{"compound": "tetragonal SrNi2P2", "space_group": "I4/mmm", "method": "DFT-r2SCAN", "resistivity times mean free path along worst axis [×10⁻¹⁶ Ω m²]": 26.6}
{"compound": "hexagonal La3CoAl3Sn2", "space_group": "P-62m", "method": "DFT-r2SCAN", "mean Bader charge (La) [e]": 1.32, "mean Bader charge (Co) [e]": -1.30, "mean Bader charge (Al) [e]": 0.13, "mean Bader charge (Sn) [e]": -1.52}
{"compound": "orthorhombic Rb2TeSe2", "space_group": "Cmc2_1", "method": "HSE06+SOC", "undoped Seebeck coefficient with scattering by density of states (900 K) [μV/K]": -776}
{"compound": "hexagonal CsRbPt", "space_group": "P6_3/mmc", "method": "r2SCAN+rVV10", "formation energy [eV/atom]": -0.03}
{"compound": "Se62Ge31Sb7 glass", "method": "r2SCAN+rVV10", "remark": "a learned potential made the glass; this method failed its lab check; its conductivities tend to be low", "Allen-Feldman thermal conductivity at 300 K [W/(m K)]": 0.150, "thermal diffusivity at 300 K [mm²/s]": 0.115}
{"compound": "tetragonal zirconium silicon selenide", "space_group": "P4/nmm", "method": "r2SCAN+SOC", "remark": "The undoped crystal's own electrons and holes change the coefficient by 10 μV/K or more up to 10²⁰ per cm³ at 300 K, up to 10²⁰ at 600 K and up to 10²¹ at 900 K, and the second set's often at heavier doping and lower temperature too. Those values hang on the overlap, and on giving electrons and holes the same relaxation time. r2SCAN can close a real gap. HSE06 gives these bands no gap", "undoped carriers of each sign (300 K) [per cm³]": 1.1e+20, "undoped carriers of each sign (600 K) [per cm³]": 1.9e+20, "undoped carriers of each sign (900 K) [per cm³]": 3.2e+20}
{"compound": "orthorhombic ThNbN3", "space_group": "Cmcm", "method": "DFT-r2SCAN", "energy above hull [meV/atom]": 48, "cohesive energy [eV/atom]": 6.90, "density [g/cm³]": 8.13, "formation energy with spin-orbit coupling [eV/atom]": -1.551}
{"compound": "orthorhombic ordered GeTe0.8S0.2 (0 1 0)", "space_group": "Imm2", "system": "GeTe termination above Te, from the bulk band edges", "method": "r2SCAN+rVV10", "surface electron affinity [eV]": 3.90}
{"compound": "orthorhombic La11Mg9Co4", "space_group": "Cmmm", "method": "DFT-r2SCAN", "nearest neighbours (Mg–Co) [Å]": 2.96, "nearest neighbours (La–Co) [Å]": 3.00, "nearest neighbours (Mg–Mg) [Å]": 3.28, "nearest neighbours (La–Mg) [Å]": 3.35}
{"compound": "Cu4AuGa2", "space_group": "Immm", "method": "DFT-r2SCAN", "field gradient Vzz (Ga) [×10²¹ V/m²]": -3.94, "field gradient's asymmetry (Ga)": 0.16, "quadrupole coupling size (Ga) [MHz]": 16.3, "highest NQR line (Ga) [MHz]": 8.18}
{"compound": "orthorhombic Cu7Ag", "space_group": "Fmmm", "method": "DFT-r2SCAN", "remark": "metallic, and in good metals electrons carry most of the heat", "bulk over shear modulus": 3.21, "longitudinal sound speed [km/s]": 4.79, "transverse sound speed [km/s]": 2.25, "mean sound speed [km/s]": 2.53, "Debye temperature [K]": 327, "minimum lattice thermal conductivity [W/(m K)]": 0.97}
{"compound": "tetragonal ordered Mg0.5Zn0.5S", "space_group": "P-4m2", "system": "Zn-site Eu (Eu_Zn), at the defect's most favorable μ limit", "method": "r2SCAN with HSE06 band edges", "formation energy with Fermi level in mid gap [eV]": 1.31}